{"compound": "beta-Sr2SiO4", "system": "Cl_O defect, site 4e at 0.29 0.0 0.57", "method": "DFT-HSE06", "charge-state transition level (+/−) referenced to the VBM [eV]": 5.28, "charge-state transition level (+/−) under the CBM [eV]": 1.06}
{"compound": "C10H16N2O7", "space_group": "No. 1", "system": "V_H defect, site 1a at 0.67 0.71 0.48", "method": "r²SCAN+rVV10 with HSE06 band edges", "remark": "further charges may be stable", "charge-state transition level (+/−) referenced to the VBM [eV]": 1.44, "charge-state transition level (+/−) under the CBM [eV]": 2.70}